Simulation summary

Te2Se (space group #160) by r²SCAN+rVV10 -> vibrational free energy at 50 K 17 meV per atom, vibrational free energy at 100 K 8 meV per atom, vibrational free energy at 200 K -23 meV per atom, vibrational free energy at 298 K -65 meV per atom, vibrational free energy at 600 K -241 meV per atom, vibrational free energy at 1000 K -535 meV per atom
Ba6Ru3O14 (space group #143) by DFT (r2SCAN) -> vibrational free energy at 50 K 49 meV per atom, vibrational free energy at 100 K 45 meV per atom, vibrational free energy at 200 K 29 meV per atom, vibrational free energy at 298 K 3 meV per atom, vibrational free energy at 600 K -114 meV per atom, vibrational free energy at 1000 K -327 meV per atom